Calculated properties

Tl2Ag2HfSe4 (C2/m, #12)
functional: r²SCAN+rVV10
6s orbital population per Tl atom (occupied states): 1.9
centre of gravity of the occupied Tl 6s states with respect to the top of the valence band: -4.97 eV
6p orbital population per Tl atom (occupied states): 1.0
4d orbital population per Ag atom (occupied states): 9.8
centre of gravity of the occupied Ag 4d states with respect to the top of the valence band: -4.21 eV
5d orbital population per Hf atom (occupied states): 2.6

Y4TeSe5 (C2/m)
functional: r²SCAN+rVV10
4d orbital population per Y atom (occupied states): 1.8
5s orbital population per Te atom (occupied states): 1.6
centre of gravity of the occupied Te 5s states with respect to the top of the valence band: -11.12 eV
5p orbital population per Te atom (occupied states): 4.6
centre of gravity of the occupied Te 5p states with respect to the top of the valence band: -2.78 eV
4p orbital population per Se atom (occupied states): 4.7